KLi4NbO5 in P-1, at 600 K by r2SCAN → cubic force at classical thermal amplitudes (% of harmonic) 25, 4ph percentage of the scattering rate of heat-carrying modes 20, percent of lattice heat conduction due to interband phonon tunneling 49
NaPuWO4(SeO4) in I-4 by r2SCAN → magnetic polarization J 0.37 T